Calculated properties

With DFT (LDA), we obtain for N2OTi2 (Cmc21) a cell volume V (Z = 4) of 318.0 Å³.
With DFT-r2SCAN, we obtain for Ge2Mg4PdPt (P-6m2) a unit cell volume of 141.6 Å³ and a number of formula units Z of 1.
With r2SCAN+D3(BJ)-ATM+SOC, we obtain for ordered Ta0.75Nb0.25W1.5Mo0.5 (Immm) a volume of the unit cell of 391.5 Å³ and a number of atoms in the cell of 24.
With DFT-PBEsol, we obtain for NaLaZr2O6 (I-42m) a unit cell volume (Z = 2) of 267.8 Å³ and a volume per atom of 13.39 Å³.
Calculations on BaLa5S8 (I-4) with DFT-HSE06 yield a cell volume of 684.1 Å³ and a number of formula units Z of 2.
With MACE-MPA-0 (machine-learned potential), we obtain for CoO2Zn (P-6m2) a unit cell volume (4 atoms) of 47.26 Å³.
Calculations on C15H7FO2 (P-1) with r2SCAN+rVV10 yield a conventional cell volume (50 atoms) of 497.0 Å³ and a volume per atom of 9.940 Å³.
With PET-OMAD-S (machine-learned potential), we obtain for C2GeSi (P-4m2) a volume of the conventional unit cell of 44.36 Å³, a number of formula units Z of 1 and a volume per atom of 11.09 Å³.
Calculations on IrOPb6 (P-31m) with DFT (LDA) yield a volume of the unit cell (8 atoms) of 202.3 Å³.
Calculations on Sc2SnTe4 (Pnma) with DFT-HSE06 yield a cell volume V (Z = 4) of 851.2 Å³.
Calculations on YTlSSe (P-6m2) with DFT-r2SCAN yield a unit cell volume of 221.0 Å³ and a number of atoms in the cell of 8.
With PET-OMAD-S (machine-learned potential), we obtain for Ga4SiO8 (C2/m) a unit-cell volume of 274.1 Å³ and a number of atoms in the cell of 26.